DFT results

| Crystal | Symmetry | Method | Unit-cell volume [Å³] | Number of atoms in the cell | Volume per atom [Å³] |
|---|---|---|---|---|---|
| Al8Ag2Ni3Rh3 | P4/mmm, #123 | r2SCAN meta-GGA | 214.6 | 16 | 13.41 |